{"compound": "HgRh2Se4", "space_group": "Fd-3m", "system": "fluorine-for-selenium substitution", "method": "r2SCAN with HSE06 band edges", "transition level above valence band (+1/0) [eV]": 0.94, "transition level below conduction band (+1/0) [eV]": 0.01}
{"compound": "Ca2Sc3S6", "space_group": "C2/m", "method": "r2SCAN", "electrons per atom (filled shells, Sc 3d)": 1.7, "electrons per atom (filled shells, S 3p)": 5.0, "band centre from the Fermi level (filled shells, S 3p) [eV]": -4.44}
{"compound": "Mg2TiN2", "space_group": "P-3m1", "method": "r2SCAN+rVV10", "shear modulus [GPa]": 73, "Young's modulus [GPa]": 185}
{"compound": "InHfIrO6", "space_group": "P42nm", "method": "r2SCAN shifted to the HSE06 gap", "refractive index at long wavelengths": 2.47, "electronic permittivity": 6.09, "refractive index at 589 nm": 2.90, "birefringence at long wavelengths": 0.015, "birefringence at 589 nm": 0.375, "onset of direct absorption at 1 per μm [eV]": 1.86}
{"compound": "Zn2SeTe", "space_group": "P3m1", "method": "HSE06", "lowest optical phonon at the zone centre (negative if imaginary) [cm⁻¹]": 28.77}
{"compound": "TiB (001) covered by Na (110)", "method": "r2SCAN+rVV10", "work of separation [J/m²]": 1.33, "shortest distance across [Å]": 2.79, "contact potential [eV]": -0.839}
{"compound": "Zn3Ni3(AsO4)4", "space_group": "P21/c", "method": "r2SCAN+U", "bulk modulus [GPa]": 76}
{"compound": "Mg6Rh5Zn", "space_group": "Immm", "method": "r2SCAN", "interband ε2 (3 eV)": 7.7, "interband ε2 (5 eV)": 5.4}
{"compound": "Fe2Ge", "space_group": "P63/mmc", "method": "HSE12", "remark": "doubtful; without LO-TO splitting", "highest zone-center phonon [cm⁻¹]": 274}
{"compound": "CaCuMgF6", "space_group": "P-31c", "method": "HSE06", "sizes of the largest moments within atomic spheres (Cu) [μB]": 0.84}
{"compound": "ScNiGe", "space_group": "Pnma", "method": "r2SCAN", "superconducting gap [meV]": 0.023, "London penetration depth [nm]": 65, "coherence length [nm]": 2700, "Sommerfeld coefficient with phonon enhancement [mJ/(K² mol of formula units)]": 4.3, "states of both spins at Fermi level [per eV per atom]": 0.44, "plasma energy [eV]": 3.6}
{"compound": "CsErTe2", "space_group": "R-3m", "method": "r2SCAN+rVV10", "remark": "4f levels left out", "theoretical band gap [eV]": 1.54}
{"compound": "Na5TlBr6", "space_group": "C2/m", "method": "r2SCAN+rVV10 shifted to the HSE06 gap", "onset of direct absorption at 1 per μm [eV]": 4.72, "theoretical onset above band gap [eV]": 0.05, "onset of direct absorption at 10 per μm [eV]": 5.10, "direct absorption at 589 nm [per μm]": 0.00, "efficiency of an ideal solar cell 0.5 μm thick by direct absorption [%]": 0.0}
{"compound": "YAlTe3", "space_group": "Ama2", "method": "r2SCAN and r2SCAN+rVV10", "remark": "signs depend on the cell's orientation", "ions' part of the Pockels coefficient (r33) [pm/V]": 1.35, "ions' part of the Pockels coefficient (r51) [pm/V]": 0.10, "ions' part of the Pockels coefficient (r23) [pm/V]": -1.01, "ions' part of the Pockels coefficient (r13) [pm/V]": 0.74, "ions' part of the Pockels coefficient (r42) [pm/V]": -0.37}
{"compound": "CaGeO3 perovskite", "space_group": "Pnma", "system": "germanium on the calcium site", "method": "r2SCAN with HSE06 band edges", "remark": "further charges may be stable", "emission width at 300 K (hole capture at charge 0) [eV]": 0.69}
{"compound": "MnGeO4", "space_group": "Pmmm", "method": "HSE06", "theoretical least direct gap [eV]": 2.30, "theoretical band gap with spin-orbit coupling [eV]": 2.30}
{"compound": "CeTiGe", "space_group": "I4/mmm", "method": "r2SCAN", "electrons per atom (filled shells, Ge 4s)": 1.4, "band centre from the Fermi level (filled shells, Ge 4s) [eV]": -8.31, "electrons per atom (filled shells, Ge 4p)": 3.1, "band centre from the Fermi level (filled shells, Ge 4p) [eV]": -2.12}
{"compound": "InGeTe3", "space_group": "P-31m", "method": "r2SCAN + spin-orbit coupling", "remark": "The undoped crystal's own electrons and holes change the coefficient by 10 μV/K or more up to 10¹⁸ per cm³ at 600 K and up to 10¹⁹ at 900 K, and the second set's often at heavier doping and lower temperature too. Those values, of which some even have their sign reversed, hang on the gap, and on giving electrons and holes the same relaxation time. r2SCAN usually makes a gap too narrow. HSE06 gives these bands a gap of 0.78 eV", "undoped Seebeck coefficient (300 K) [μV/K]": 196, "undoped Seebeck coefficient (600 K) [μV/K]": -29, "undoped Seebeck coefficient (900 K) [μV/K]": -107}
{"compound": "InGa2AlO6", "space_group": "C2/c", "method": "r2SCAN", "electron effective mass [electron masses]": 0.28}
{"compound": "Pnma GeS(100) on C2/m Al2O3(100)", "method": "r2SCAN+rVV10 with HSE06 band edges", "valence offset (film less substrate) [eV]": 2.64, "conduction offset (film less substrate) [eV]": -2.31}
{"compound": "Sr2HfCl8", "space_group": "C2/m", "method": "r2SCAN+rVV10", "formation energy [eV per atom]": -2.54}
{"compound": "Ca2MgCu2", "space_group": "Immm", "method": "r2SCAN", "volume [Å³ per atom]": 22.9}
{"compound": "Ba4ZrSe6", "space_group": "R-3c", "method": "r2SCAN and r2SCAN+rVV10", "static dielectric constant": 17.0}
{"compound": "Tl2SiSe3", "space_group": "P-1", "method": "HSE06", "theoretical least direct gap [eV]": 2.20}
{"compound": "In2PbF4", "space_group": "I4/mmm", "system": "nanosheet, 3 layers", "method": "r2SCAN+rVV10", "cleavage energy [J/m²]": 0.47}
{"compound": "Sr2CuZn", "space_group": "R3m", "system": "+2.4% uniaxial strain along [11-20]", "method": "PET-MAD-S 1.6 (machine-learned potential)", "lowest optical phonon at the zone centre (negative if imaginary) [cm⁻¹]": 69.29}
{"compound": "K3Na3FeCl8", "space_group": "C2/m", "method": "r2SCAN+U+rVV10", "volume [Å³ per atom]": 26.4}
{"compound": "C16H12I2", "space_group": "R-3m", "method": "HSE06", "theoretical least direct gap [eV]": 4.21, "theoretical band gap with spin-orbit coupling [eV]": 4.04, "theoretical least direct gap with spin-orbit coupling [eV]": 4.10}
{"compound": "Ti12TaSn3", "space_group": "Pmmm", "method": "r2SCAN", "formation energy [eV per atom]": -0.23}
{"compound": "Ga2PSb(010)", "space_group": "C2/m", "system": "5.5 Å film", "method": "HSE06", "remark": "doubtful", "density of states within about 0.2 eV of the Fermi level [states/eV per atom]": 0.451}
{"compound": "Mg2PN3", "space_group": "Cmc21", "system": "(110) surface, ending in N over MgPN, from the bulk band edges", "method": "HSE06", "surface ionization energy [eV]": 6.05}
{"compound": "Sr2NiF6", "space_group": "P42/mnm", "method": "r2SCAN+U", "magnetisation [T]": 0.16}